DFT results

With r²SCAN+rVV10, we obtain for zinc-blende BePo (110) (atoms: as cut) a surface semilocal ionisation energy of 4.72 eV and a surface semilocal electron affinity of 2.83 eV. With r²SCAN+rVV10, we obtain for ZnMnO3 (01-12) (R-3) a surface semilocal ionisation energy of 6.46 eV and a surface semilocal electron affinity of 4.37 eV. As measured, Al2O3 (amorphous) has a surface electron affinity of 3 eV. Calculations on Al2O3 (010) (Cc) (atoms: as cut) with r²SCAN+rVV10 yield a surface semilocal ionisation energy of 6.31 eV and a surface semilocal electron affinity of 1.74 eV. Calculations on zircon-type ScVO4 (110) (atoms: as cut, against: InP) with r²SCAN+rVV10 yield a surface semilocal ionisation energy of 8.04 eV and a surface semilocal electron affinity of 5.03 eV. With r²SCAN+rVV10, we obtain for NaGaTe2 (110) (I-42d) (remark: about 0.5 eV more on a face of like energy) a surface semilocal ionisation energy of 4.93 eV and a surface semilocal electron affinity of 3.00 eV. Calculations on AgCd2AlS4 (102) (I-42m) with r2SCAN meta-GGA yield a surface semilocal ionisation energy of 6.27 eV and a surface semilocal electron affinity of 4.46 eV. With r2SCAN meta-GGA, we obtain for the (001) surface of Ba2OTe (P4/nmm) a surface semilocal ionisation energy of 4.18 eV and a surface semilocal electron affinity of 1.98 eV. Calculations on Hg3ZnF4 (100) (P2_1/c) with r²SCAN+rVV10 yield a surface semilocal ionisation energy of 6.60 eV and a surface semilocal electron affinity of 5.22 eV.